Simulation summary

Ta8Fe (I4/mmm)
functional: DFT-r2SCAN
antiferromagnetic ordering temperature: 127 K
MFA critical temperature T_c: 412 K
θ_CW: 402 K
total magnon bandwidth W_mag: 204 meV

CaAg2ZnF8 (P-1)
functional: DFT-r2SCAN
EFG V_zz (Zn): -3.08 ×10²¹ V/m²
zinc electric field gradient (EFG) asymmetry parameter: 0.93
modulus of the zinc nuclear quadrupole coupling e²Qq/h: 9.08 MHz
highest-frequency Zn NQR line: 2.43 MHz